Computed values

Formula & Symmetry & Method & Result \\
\hline
CaYPt2Ga & Imm2 & HISS & unit-cell volume (Z = 2) 208.9 Å³ \\
C12H18O4 & P-1 & r²SCAN+rVV10 & unit-cell volume (Z = 2) 553.5 Å³; volume per atom 8.140 Å³ \\
Ti5C2N3 & R-3m & DFT-PBEsol & unit-cell volume (hexagonal axes, Z = 3) 285.9 Å³ \\
CaRh2Ge & P63/mmc & DFT (r2SCAN) & unit-cell volume 416.2 Å³; number of atoms in the cell 24 \\